{"formula": "CrMg30O32Zn", "sg": "P4/mmm", "xc": "r2SCAN+U", "E_hull [meV per atom]": 27, "density [g cm⁻³]": 3.77}
{"formula": "AgBiP2Se6", "sg": "R-3", "case": "O at the Se position, 18f site at (0.0, 0.37, 0.63)", "xc": "r2SCAN+rVV10 with HSE06 band edges", "number of unpaired electrons (q = +1)": 1, "number of unpaired electrons (q = 0)": 0.00, "number of unpaired electrons (q = -2)": 0.00}
{"formula": "C8H7BF3K", "sg": "Pca21", "xc": "HSE06", "calculated VBM–CBM gap [eV]": 4.12}
{"formula": "HfO2 (hafnium dioxide)", "sg": "Pbcn", "xc": "r²SCAN", "Hf–O nearest-neighbor distance [angstrom]": 2.04}